Formula, Space group, Case, Method, Remark, Result, measured
tetragonal InMg2AgTe4, No. 121, "(001) surface, terminated by half a layer of Mg over 2 Te", r2SCAN+rVV10, -, filled surface-state position with respect to the VB maximum 0.40 eV; mean in-plane tensile surface stress 0.0 N/m, -
orthorhombic TbAsS, No. 62, -, DFT-HSE06, 4f levels left out, calculated energy band gap 0.00 eV, -
monoclinic Au2CeCs2Se4, No. 12, -, r2SCAN+rVV10, -, E_hull 59 meV per atom; cohesion energy 3.88 eV atom⁻¹; mass density 6.94 g/cm^3; formation enthalpy with spin-orbit coupling -1.169 eV atom⁻¹, -
hexagonal Ir3TbB2, No. 191, -, DFT-r2SCAN, -, EFG asymmetry (B) 0.00, -
trigonal Ge3TeSe2, No. 156, -, r2SCAN+rVV10 and r2SCAN, -, average electronic dielectric constant 28.99, -
amorphous Co50B35Fe15, -, -, DFT-r2SCAN, a learned potential made the glass, ρ 7.693 g/cm^3; mean coordination 11.835; mean bond length 2.337 Å; formation energy -0.037 eV atom⁻¹, -
orthorhombic SnTi2, No. 63, -, DFT-r2SCAN, -, average net Bader charge per Ti atom 0.76 e; average net Bader charge per Sn atom -1.52 e, -
Ba2Si3O8, P21, "F on O's site, site 2a at 0.15 0.36 0.35, in the growth that favours it most", r2SCAN with HSE06 band edges, -, formation energy E_f of the defect with charge +1 for a Fermi level at the top of the valence band -1.52 eV; formation energy E_f of the defect with charge 0 for a Fermi level at the top of the valence band 3.12 eV; formation energy E_f of the defect with charge -1 for a Fermi level at the top of the valence band 6.17 eV, -
hexagonal PdBaO3, No. 185, -, DFT-r2SCAN, -, highest polar longitudinal optical phonon frequency 617 cm^-1, -
cubic niobium(II) oxide (NbO), No. 221, uniaxially strained by -0.5% along [111], DFT-r2SCAN, -, ρ(300 K) 18.3 micro-ohm cm, "unstrained NbO (Pm-3m): resistivity 20 μΩ cm (300 K, approximate, NbOx with x 0.98 to 1.02)"
orthorhombic CuMnP, No. 62, -, DFT-r2SCAN, -, mass density 6.15 g/cm^3; cohesion energy 3.88 eV atom⁻¹, -
orthorhombic Ga6Ag2Ca, No. 71, -, DFT-r2SCAN, -, imaginary part of the interband dielectric function at 3 eV 20; imaginary part of the interband dielectric function at 5 eV 4.5, -